{"compound": "magnesium zinc silicide (MgZnSi)", "space_group": "F-43m, cubic", "method": "HSE06 hybrid DFT", "highest zone-center phonon frequency of the computed cell [cm⁻¹]": 318.3}
{"compound": "Ta-W-Ir compound TaWIr6", "space_group": "P4/mmm, tetragonal", "method": "r2SCAN meta-GGA", "plasma energy [eV]": 5.54, "rms Fermi velocity ⟨v_F²⟩^(1/2) [×10⁵ m/s]": 6.82, "ρ_0λ product [×10⁻¹⁶ Ω m²]": 11.6, "smallest intraband plasma frequency [eV]": 5.47, "maximum plasma frequency [eV]": 5.57, "ρλ product along the best axis [×10⁻¹⁶ Ω m²]": 11.5}
{"compound": "mercury telluride (HgTe)", "space_group": "P3_221, trigonal", "system": "Te_Hg, under the most favorable growth conditions for the defect", "method": "r2SCAN+rVV10 with HSE06 band edges", "remark": "further charges may be stable", "defect formation energy at the valence band maximum (q = +2) [eV]": 0.90, "defect formation energy at the valence band maximum (q = +1) [eV]": 0.78, "defect formation energy at the valence band maximum (q = 0) [eV]": 0.72, "defect formation energy at the valence band maximum (q = -1) [eV]": 1.41, "defect formation energy at the valence band maximum (q = -2) [eV]": 1.94}
{"compound": "TiYLuBaO6", "space_group": "Pc, monoclinic", "method": "r2SCAN with the gap of HSE06, with independent particles", "max. principal optical refractive index extrapolated to zero photon energy": 2.10, "single-oscillator energy E_0 [eV]": 8.9}